First-principles data

With PET-MAD-S 1.6 (machine-learned potential), we obtain for CuPt-ordered Ga$_{2}$AsSb (space group R3m, rhombohedral) a unit cell volume (hexagonal axes) of 310.0 Å³ and a number of formula units Z of 3.
Calculations on TaWIrNi$_{5}$ (space group Amm2, orthorhombic) with r2SCAN+rVV10 yield a volume of the conventional unit cell of 196.0 Å³ and a number of formula units Z of 2.
Calculations on AgAlGeSe4 (space group I-4) with r2SCANh yield a cell volume (14 atoms) of 355.3 Å³ and a volume per atom of 25.38 Å³.
With PBEsol, we obtain for ScAl$_{2}$InO$_{6}$ (space group R3, rhombohedral) a unit cell volume (hexagonal axes) of 309.3 Å³ and a number of atoms in the cell of 30.
Calculations on ZnZr3Ti2 (space group P4/mmm) with WC yield a unit cell volume (Z = 1) of 114.6 Å³.
With r²SCAN, we obtain for Na2PdSeS (space group Cmc21) a unit cell volume of 425.8 Å³ and a number of atoms in the cell of 20.
With r²SCAN, we obtain for Y3Mg3Ir2Pd (space group P-62m) a conventional cell volume of 186.9 Å³ and a number of formula units Z of 1.
Calculations on hexagonal copper monoselenide with r²SCAN yield a unit-cell volume (12 atoms) of 238.8 Å³.
With PBEsol, we obtain for Re$_{2}$CoAl$_{3}$ (space group P4/mmm, tetragonal) a unit cell volume (6 atoms) of 78.86 Å³.
With MS1, we obtain for KLaTl2I6 (space group R3) a cell volume (hexagonal axes) of 1521 Å³ and a number of atoms in the cell of 30.
Calculations on Hf2Nb3N5 (space group P-6m2) with PET-OMat-S (machine-learned potential) yield a conventional cell volume of 114.2 Å³ and a number of atoms in the cell of 10.
Calculations on GaAlB$_{2}$N$_{4}$ (space group R3m, rhombohedral) with PBEsol yield a unit-cell volume (hexagonal axes) of 200.8 Å³ and a number of formula units Z of 3.